Simulation summary

PET-OMat-S (machine-learned potential) run on Zr4Ta2NiGe2 (space group Amm2) finished: volume of the unit cell = 334.6 Å³, number of atoms in the cell = 18
DFT (PBEsol) run on Sn3Ge2Pb (space group Imm2) finished: volume of the unit cell = 376.6 Å³, number of formula units Z = 2
DFT (r2SCAN) run on TiSn3O6 (space group R3) finished: volume of the unit cell (hexagonal axes) = 507.0 Å³, number of formula units Z = 3, volume per atom = 16.90 Å³
EAM (force field) run on Pt2Ag (space group P-3m1) finished: volume of the unit cell (3 atoms) = 46.03 Å³